First-principles data

monoclinic Cr2Cs2Se6U (C2/m, #12), absolute temperature 300 K by r2SCAN+rVV10 -> lattice thermal conductivity within one 100 nm grain (a) 1.3 W/(m K), lattice thermal conductivity within one 100 nm grain (b) 1.2 W/(m K), lattice thermal conductivity within one 100 nm grain (c) 0.65 W/(m K)
monoclinic copper uranate (CuUO4) (P2_1/c, #14), absolute temperature 600 K by r²SCAN -> lattice thermal conductivity within one 100 nm grain (a) 3.8 W/(m K), lattice thermal conductivity within one 100 nm grain (b) 3.0 W/(m K), lattice thermal conductivity within one 100 nm grain (c) 2.8 W/(m K)
rhombohedral InSe3Y (R3m, #160), absolute temperature 300 K by r2SCAN+rVV10 -> lattice thermal conductivity within one 100 nm grain (a) 5.5 W/(m K), lattice thermal conductivity within one 100 nm grain (b) 5.5 W/(m K), lattice thermal conductivity within one 100 nm grain (c) 0.90 W/(m K)
orthorhombic sodium metasilicate (Na2SiO3) (Cmc2_1, #36), absolute temperature 600 K by r²SCAN -> lattice thermal conductivity within one 100 nm grain (a) 2.1 W/(m K), lattice thermal conductivity within one 100 nm grain (b) 2.3 W/(m K), lattice thermal conductivity within one 100 nm grain (c) 3.5 W/(m K)